Simulation summary

Within rigid-ion Morse (force field), Zn₄TiSiO₈ (F4̄3m, no. 216) is found to have a unit cell volume (56 atoms) of 558.6 Å³.

Within r2SCAN, zinc-blende CdSe (F4̄3m, no. 216) is found to have a unit cell volume of 230.6 Å³ and a number of atoms in the cell of 8.

Within MS1, the Fe-Ga compound Fe₅Ga (P4/mmm, no. 123) is found to have a volume of the conventional unit cell of 70.68 Å³ and a number of atoms in the cell of 6.

Zr₆Si₂P (P6̄2m, no. 189) was studied in AM05, where its volume of the unit cell equals 169.3 Å³ and its number of formula units Z equals 1.

the Pd-Au compound PdAu₄ (Immm, no. 71) was studied in PBEsol, where its cell volume (10 atoms) equals 164.6 Å³.

the V-Re compound VRe₂ (I4/mmm, no. 139) was studied in r2SCAN, where its unit cell volume (Z = 2) equals 84.66 Å³.

B2 FeSi was studied in r2SCAN, where its unit cell volume equals 20.28 Å³ and its number of formula units Z equals 1.

Within CHGNet 0.3.0 (machine-learned potential), Bi2MnFeO6 (P4/mmm) is found to have a unit cell volume of 121.0 Å³, a number of atoms in the cell of 10 and a volume per atom of 12.10 Å³.

the Mg-Co-Ga compound Mg₆CoGa₂ (Imm2, no. 44) was studied in r2SCAN, where its unit-cell volume equals 670.0 Å³ and its number of atoms in the cell equals 36.

In3Ga5N8 (P3m1) was studied in GFN1-xTB (tight binding), where its conventional cell volume equals 230.7 Å³ and its number of formula units Z equals 1.

Ba₄RhAsBr₂ (P2/m, no. 10) was studied in WC, where its conventional cell volume equals 277.5 Å³, its number of formula units Z equals 1 and its volume per atom equals 34.69 Å³.

Within LDA, the Cr-Mn-Pd compound CrMn₂Pd (Fm3̄m, no. 225) (remark: doubtful) is found to have a unit-cell volume of 195.9 Å³ and a number of atoms in the cell of 16.

UTeS (Pnma, no. 62) was studied in r2SCAN, where its unit cell volume equals 299.9 Å³ and its number of formula units Z equals 4.

Ag2Ge4O9 (Pca21) was studied in SevenNet-0 (machine-learned potential), where its unit cell volume equals 775.8 Å³ and its number of formula units Z equals 4.

Within LDA, the indium antimonide InSb (P4/nmm, no. 129) is found to have a unit-cell volume of 109.5 Å³ and a number of atoms in the cell of 4.

the calcium silver arsenide CaAgAs (I4₁md, no. 109) was studied in SCAN, where its conventional cell volume (Z = 4) equals 276.1 Å³.

GaIn₂BN₄ (Cm, no. 8) was studied in PBE, where its volume of the unit cell equals 197.7 Å³ and its number of atoms in the cell equals 16.

the strontium lanthanum oxide Sr₂La₂O₅ (P2₁/m, no. 11) was studied in r2SCAN, where its unit cell volume equals 1215 Å³ and its number of atoms in the cell equals 72.

Within LDA, the Co-Pd-Sn compound Co₂PdSn₄ (R3̄m, no. 166) is found to have a volume of the unit cell (hexagonal axes, Z = 3) of 379.2 Å³ and a volume per atom of 18.06 Å³.

Within r2SCAN, the Mn-Fe-Ga compound MnFe₄Ga (P3m1, no. 156) is found to have a unit cell volume (Z = 1) of 72.24 Å³.

double perovskite Ba₂ScOsO₆ was studied in r2SCAN, where its cell volume V equals 542.8 Å³ and its number of formula units Z equals 4.

the Li-Zr-Cu-Au compound LiZrCu₃Au (R3m, no. 160) was studied in MS0, where its unit-cell volume (hexagonal axes, 18 atoms) equals 262.7 Å³ and its volume per atom equals 14.60 Å³.

Within MACE-MPA-0 (machine-learned potential), the vanadium platinum nitride V₃PtN (Pmmm, no. 47) is found to have a volume of the conventional unit cell of 61.05 Å³ and a number of formula units Z of 1.

Within r2SCAN+rVV10, the cesium sodium lanthanum bromide Cs₂NaLaBr₆ (I4/m, no. 87) is found to have a unit cell volume of 746.6 Å³ and a number of formula units Z of 2.

Within PBEsol, TiRhPtZn (I-4m2) is found to have a cell volume (8 atoms) of 113.1 Å³.

Within PBE, Rb2SiAs2 (Ibam) is found to have a conventional cell volume (20 atoms) of 669.8 Å³.

Within r2SCAN, the manganese cobalt germanide Mn₂Co₃Ge (R3̄m, no. 166) is found to have a unit cell volume (hexagonal axes, 18 atoms) of 231.5 Å³.

the Ti-Cr compound Ti₂Cr (Cmcm, no. 63) was studied in LDA, where its volume of the unit cell (12 atoms) equals 168.9 Å³.

the Fe-Pd compound Fe₃Pd (Fm3̄m, no. 225) was studied in r2SCAN, where its unit cell volume (Z = 4) equals 206.2 Å³.

the Mo-W-Al compound MoWAl (Fmm2, no. 42) was studied in PBEsol, where its unit cell volume (Z = 12) equals 550.6 Å³.

Within r2SCAN+rVV10, AgZn2InSe4 (I-4) is found to have a cell volume of 397.0 Å³ and a number of atoms in the cell of 16.

the cobalt boride CoB (P6₃/mmc, no. 194) was studied in HISS, where its unit cell volume equals 30.75 Å³ and its number of atoms in the cell equals 4.